Calculated properties

Crystal  Symmetry  Theory  Result
ScRh4  I4/m  DFT-r2SCAN  bare plasma frequency ωpl 3.94 eV; √⟨v_F²⟩ 3.02 ×10⁵ m/s; product of resistivity and mean free path 10.6 ×10⁻¹⁶ Ω m²; min. plasma freq. 3.58 eV; largest intraband plasma frequency 4.59 eV; ρλ product along the best axis 8.01 ×10⁻¹⁶ Ω m²
Ag6ZnGa8  R-3  DFT-r2SCAN  bare plasma frequency ωpl 5.43 eV; √⟨v_F²⟩ 8.37 ×10⁵ m/s; product of resistivity and mean free path 14.7 ×10⁻¹⁶ Ω m²; min. plasma freq. 4.48 eV; largest intraband plasma frequency 5.85 eV; ρλ product along the best axis 12.7 ×10⁻¹⁶ Ω m²
CaCu4Ag  F-43m  DFT-r2SCAN  bare plasma frequency ωpl 5.47 eV; √⟨v_F²⟩ 6.18 ×10⁵ m/s; product of resistivity and mean free path 11.8 ×10⁻¹⁶ Ω m²
Sr2Ca3Ga4  P21/c  DFT-r2SCAN  bare plasma frequency ωpl 1.77 eV; √⟨v_F²⟩ 2.30 ×10⁵ m/s; product of resistivity and mean free path 38.9 ×10⁻¹⁶ Ω m²; min. plasma freq. 1.38 eV; largest intraband plasma frequency 2.02 eV; ρλ product along the best axis 31.3 ×10⁻¹⁶ Ω m²
Pt12AuIn3  P4/mmm  DFT-r2SCAN  bare plasma frequency ωpl 4.12 eV; √⟨v_F²⟩ 3.17 ×10⁵ m/s; product of resistivity and mean free path 10.3 ×10⁻¹⁶ Ω m²; min. plasma freq. 3.40 eV; largest intraband plasma frequency 4.43 eV; ρλ product along the best axis 9.01 ×10⁻¹⁶ Ω m²
Y4Sb2TeSe  P2/m  r²SCAN+rVV10  bare plasma frequency ωpl 4.24 eV; √⟨v_F²⟩ 7.32 ×10⁵ m/s; product of resistivity and mean free path 20.8 ×10⁻¹⁶ Ω m²; min. plasma freq. 4.08 eV; largest intraband plasma frequency 4.39 eV; ρλ product along the best axis 19.6 ×10⁻¹⁶ Ω m²
Zr5MoRh4  P4/mmm  DFT-r2SCAN  bare plasma frequency ωpl 4.40 eV; √⟨v_F²⟩ 4.37 ×10⁵ m/s; product of resistivity and mean free path 11.9 ×10⁻¹⁶ Ω m²; min. plasma freq. 2.94 eV; largest intraband plasma frequency 4.97 eV; ρλ product along the best axis 9.23 ×10⁻¹⁶ Ω m²
CaZnIn3  I4mm  DFT-r2SCAN  bare plasma frequency ωpl 4.84 eV; √⟨v_F²⟩ 11.2 ×10⁵ m/s; product of resistivity and mean free path 25.0 ×10⁻¹⁶ Ω m²; min. plasma freq. 2.79 eV; largest intraband plasma frequency 5.59 eV; ρλ product along the best axis 19.3 ×10⁻¹⁶ Ω m²
Y6AuTe5  C2/m  r²SCAN+rVV10  bare plasma frequency ωpl 2.34 eV; √⟨v_F²⟩ 4.72 ×10⁵ m/s; product of resistivity and mean free path 43.0 ×10⁻¹⁶ Ω m²; min. plasma freq. 2.19 eV; largest intraband plasma frequency 2.43 eV; ρλ product along the best axis 39.5 ×10⁻¹⁶ Ω m²
BaPd2SnAs  I4/mmm  DFT-r2SCAN  bare plasma frequency ωpl 4.30 eV; √⟨v_F²⟩ 6.64 ×10⁵ m/s; product of resistivity and mean free path 18.4 ×10⁻¹⁶ Ω m²; min. plasma freq. 2.92 eV; largest intraband plasma frequency 4.85 eV; ρλ product along the best axis 14.7 ×10⁻¹⁶ Ω m²
Nb3Co3C  Fd-3m  DFT-r2SCAN  bare plasma frequency ωpl 2.66 eV; √⟨v_F²⟩ 2.06 ×10⁵ m/s; product of resistivity and mean free path 16.8 ×10⁻¹⁶ Ω m²; transport spin polarisation 56 %
Ru4Ga3Ge  Pmmm  DFT-r2SCAN  bare plasma frequency ωpl 6.68 eV; √⟨v_F²⟩ 5.34 ×10⁵ m/s; product of resistivity and mean free path 7.30 ×10⁻¹⁶ Ω m²; min. plasma freq. 6.19 eV; largest intraband plasma frequency 6.95 eV; ρλ product along the best axis 6.71 ×10⁻¹⁶ Ω m²
Y2CrMnSi2C  Cm  DFT-r2SCAN  bare plasma frequency ωpl 1.78 eV; √⟨v_F²⟩ 3.02 ×10⁵ m/s; product of resistivity and mean free path 49.8 ×10⁻¹⁶ Ω m²; min. plasma freq. 0.75 eV; largest intraband plasma frequency 2.84 eV; ρλ product along the best axis 20.4 ×10⁻¹⁶ Ω m²
NbNi14Sn  P4/mmm  DFT-r2SCAN  bare plasma frequency ωpl 2.69 eV; √⟨v_F²⟩ 1.92 ×10⁵ m/s; product of resistivity and mean free path 16.2 ×10⁻¹⁶ Ω m²; min. plasma freq. 2.45 eV; largest intraband plasma frequency 2.80 eV; ρλ product along the best axis 15.5 ×10⁻¹⁶ Ω m²
PdSb2O4  P4/ncc  DFT-r2SCAN  bare plasma frequency ωpl 0.88 eV; √⟨v_F²⟩ 1.96 ×10⁵ m/s; product of resistivity and mean free path 135 ×10⁻¹⁶ Ω m²; min. plasma freq. 0.78 eV; largest intraband plasma frequency 1.05 eV; ρλ product along the best axis 91.3 ×10⁻¹⁶ Ω m²
Y2Ni3RuGa4  P-4m2  DFT-r2SCAN  bare plasma frequency ωpl 4.17 eV; √⟨v_F²⟩ 4.69 ×10⁵ m/s; product of resistivity and mean free path 14.2 ×10⁻¹⁶ Ω m²; min. plasma freq. 3.12 eV; largest intraband plasma frequency 4.60 eV; ρλ product along the best axis 11.5 ×10⁻¹⁶ Ω m²
Y2Mn3Al  R-3m  DFT-r2SCAN  bare plasma frequency ωpl 1.82 eV; √⟨v_F²⟩ 1.82 ×10⁵ m/s; product of resistivity and mean free path 28.9 ×10⁻¹⁶ Ω m²; min. plasma freq. 1.52 eV; largest intraband plasma frequency 2.30 eV; ρλ product along the best axis 19.4 ×10⁻¹⁶ Ω m²
BaAuZn2  Cmcm  DFT-r2SCAN  bare plasma frequency ωpl 3.90 eV; √⟨v_F²⟩ 5.30 ×10⁵ m/s; product of resistivity and mean free path 19.3 ×10⁻¹⁶ Ω m²; min. plasma freq. 2.62 eV; largest intraband plasma frequency 4.44 eV; ρλ product along the best axis 15.2 ×10⁻¹⁶ Ω m²
ScCu5Zn7  Imm2  DFT-r2SCAN  bare plasma frequency ωpl 4.44 eV; √⟨v_F²⟩ 5.14 ×10⁵ m/s; product of resistivity and mean free path 14.1 ×10⁻¹⁶ Ω m²; min. plasma freq. 4.35 eV; largest intraband plasma frequency 4.51 eV; ρλ product along the best axis 13.6 ×10⁻¹⁶ Ω m²
CeAg2Si2  I4/mmm  DFT-r2SCAN  bare plasma frequency ωpl 3.54 eV; √⟨v_F²⟩ 5.87 ×10⁵ m/s; product of resistivity and mean free path 23.6 ×10⁻¹⁶ Ω m²; min. plasma freq. 3.32 eV; largest intraband plasma frequency 3.65 eV; ρλ product along the best axis 23.1 ×10⁻¹⁶ Ω m²
AgAuSb4  P2_1/c  r²SCAN+rVV10  bare plasma frequency ωpl 4.53 eV; √⟨v_F²⟩ 7.07 ×10⁵ m/s; product of resistivity and mean free path 18.1 ×10⁻¹⁶ Ω m²; min. plasma freq. 4.44 eV; largest intraband plasma frequency 4.66 eV; ρλ product along the best axis 17.1 ×10⁻¹⁶ Ω m²
Nb4MoRh5  Pmmm  DFT-r2SCAN  bare plasma frequency ωpl 6.55 eV; √⟨v_F²⟩ 5.61 ×10⁵ m/s; product of resistivity and mean free path 6.86 ×10⁻¹⁶ Ω m²; min. plasma freq. 5.68 eV; largest intraband plasma frequency 7.06 eV; ρλ product along the best axis 6.00 ×10⁻¹⁶ Ω m²
SrCuGa2  Cmcm  DFT-r2SCAN  bare plasma frequency ωpl 4.81 eV; √⟨v_F²⟩ 7.06 ×10⁵ m/s; product of resistivity and mean free path 15.8 ×10⁻¹⁶ Ω m²; min. plasma freq. 4.07 eV; largest intraband plasma frequency 5.33 eV; ρλ product along the best axis 13.6 ×10⁻¹⁶ Ω m²
Ca2Rh4Ga3Sn  P-4m2  DFT-r2SCAN  bare plasma frequency ωpl 3.97 eV; √⟨v_F²⟩ 4.96 ×10⁵ m/s; product of resistivity and mean free path 16.7 ×10⁻¹⁶ Ω m²; min. plasma freq. 3.13 eV; largest intraband plasma frequency 4.33 eV; ρλ product along the best axis 14.2 ×10⁻¹⁶ Ω m²
Zr6MoZn  I4/mmm  DFT-r2SCAN  bare plasma frequency ωpl 3.47 eV; √⟨v_F²⟩ 3.42 ×10⁵ m/s; product of resistivity and mean free path 15.0 ×10⁻¹⁶ Ω m²; min. plasma freq. 2.87 eV; largest intraband plasma frequency 3.73 eV; ρλ product along the best axis 13.0 ×10⁻¹⁶ Ω m²
Sr2InSn5  Immm  DFT-r2SCAN  bare plasma frequency ωpl 6.43 eV; √⟨v_F²⟩ 10.2 ×10⁵ m/s; product of resistivity and mean free path 12.8 ×10⁻¹⁶ Ω m²; min. plasma freq. 6.05 eV; largest intraband plasma frequency 7.06 eV; ρλ product along the best axis 11.0 ×10⁻¹⁶ Ω m²
CuPtSe4  P2/m  DFT-r2SCAN  bare plasma frequency ωpl 3.17 eV; √⟨v_F²⟩ 4.30 ×10⁵ m/s; product of resistivity and mean free path 22.8 ×10⁻¹⁶ Ω m²; min. plasma freq. 2.27 eV; largest intraband plasma frequency 3.69 eV; ρλ product along the best axis 17.7 ×10⁻¹⁶ Ω m²
SrAu6Zn3  P2_1/c  DFT-r2SCAN  bare plasma frequency ωpl 4.30 eV; √⟨v_F²⟩ 6.87 ×10⁵ m/s; product of resistivity and mean free path 19.3 ×10⁻¹⁶ Ω m²; min. plasma freq. 4.08 eV; largest intraband plasma frequency 4.44 eV; ρλ product along the best axis 18.2 ×10⁻¹⁶ Ω m²
Y3Au2Zn4  C2/m  DFT-r2SCAN  bare plasma frequency ωpl 4.58 eV; √⟨v_F²⟩ 5.13 ×10⁵ m/s; product of resistivity and mean free path 13.2 ×10⁻¹⁶ Ω m²; min. plasma freq. 3.99 eV; largest intraband plasma frequency 5.17 eV; ρλ product along the best axis 10.2 ×10⁻¹⁶ Ω m²
La3Ag  Imm2  DFT-r2SCAN  bare plasma frequency ωpl 2.50 eV; √⟨v_F²⟩ 2.95 ×10⁵ m/s; product of resistivity and mean free path 25.2 ×10⁻¹⁶ Ω m²; min. plasma freq. 2.27 eV; largest intraband plasma frequency 2.76 eV; ρλ product along the best axis 20.4 ×10⁻¹⁶ Ω m²
Y2Ru2Al  C2/c  DFT-r2SCAN  bare plasma frequency ωpl 2.74 eV; √⟨v_F²⟩ 3.03 ×10⁵ m/s; product of resistivity and mean free path 21.0 ×10⁻¹⁶ Ω m²; min. plasma freq. 2.45 eV; largest intraband plasma frequency 2.94 eV; ρλ product along the best axis 18.5 ×10⁻¹⁶ Ω m²
Au2TiAl  Fm-3m  DFT-r2SCAN  bare plasma frequency ωpl 4.66 eV; √⟨v_F²⟩ 5.72 ×10⁵ m/s; product of resistivity and mean free path 13.4 ×10⁻¹⁶ Ω m²